tetragonal BaIrRhSi2 (I-4m2), Vac(Rh) (q = 0), 25-atom simulation cell
functional: DFT-r2SCAN
average nearest-neighbor outward relaxation at the defect site: -0.236 Å
largest displacement of a host atom: 0.264 Å